formula; space group; case; method; remark; result
BaCaAuGa; R3m; on the lattice of BaCaIrGa; GGA-PBEsol; -; "density of states N(E) averaged over approximately EF ± 0.2 eV 0.805 states/eV per atom; direction-averaged ωp 3.101 eV; in-plane Drude plasma frequency 3.220 eV; ħω_p,c 2.850 eV; ρ × λ (directional average) 23.21 10⁻¹⁶ Ω m²; ρλ perpendicular to the c-axis 22.64 10⁻¹⁶ Ω m²"
orthorhombic Sn2IrMg; No. 63; +3% uniaxial strain along [001]; MS-PBEl; -; density of states N(E) averaged over approximately EF ± 0.2 eV 0.282 states/eV per atom
tetragonal BiSc3Te2(100) slab; No. 139; 8.3 Å film; r²SCAN; -; density of states N(E) averaged over approximately EF ± 0.2 eV 0.737 states/eV per atom
tetragonal Nb6Ta; No. 139; -; r²SCAN; -; density of states N(E) averaged over approximately EF ± 0.2 eV 1.473 states/eV per atom
orthorhombic AuPdCa2; No. 38; -; r²SCAN; -; "density of states N(E) averaged over approximately EF ± 0.2 eV 0.386 states/eV per atom; Fermi-surface average of vF 5.889 10⁵ m/s; direction-averaged ωp 4.307 eV; ρ × λ (directional average) 19.30 10⁻¹⁶ Ω m²"
tetragonal HgPb3Te4; No. 123; at 2 GPa; GGA-PBEsol; doubtful: the average over energy may be far from the value at the Fermi level itself, and can even change the other way; density of states N(E) averaged over approximately EF ± 0.2 eV 0.351 states/eV per atom
tetragonal InAlPt; No. 129; +1.5% uniaxial strain along [100]; SCAN; -; density of states N(E) averaged over approximately EF ± 0.2 eV 0.380 states/eV per atom
Rh2CuAl2; P3m1; -; optB88-vdW; -; density of states N(E) averaged over approximately EF ± 0.2 eV 0.374 states/eV per atom